First-principles data

Ni2TiAl (Fm-3m) was studied in r²SCAN, where its phonon cutoff energy equals 44 meV.

Within r²SCAN, La4 Ni2 Rh1 (Fdd2) is found to have a phonon cutoff energy of 17 meV.

Ta6RhIr (Pm-3) was studied in PBEsol + SOC, where its phonon cutoff energy equals 33 meV.

Within r²SCAN, NbMo7 (P4/mmm) is found to have a phonon cutoff energy of 34 meV.

Ca4 In2 N1 (I41/amd) was studied in r²SCAN, where its phonon cutoff energy equals 53 meV.

Within PBEsol + SOC, As1 La5 Te4 (I4/mmm) is found to have a phonon cutoff energy of 22 meV.

Within r²SCAN, D022 VNi3 (I4/mmm) is found to have a phonon cutoff energy of 37 meV.

Within r²SCAN, Rh1 Sn1 Tb1 (P-62m) is found to have a phonon cutoff energy of 24 meV.